With PET-OMat-S (machine-learned potential), we obtain for molybdenum bismuth oxide (MoBiO4) (space group Pnc2, No. 30) a unit cell volume of 164.1 Å³ and a number of formula units Z of 2.
With HSE06, we obtain for Cs3AuC4 (space group I-4m2) a unit cell volume of 506.9 Å³ and a number of formula units Z of 2.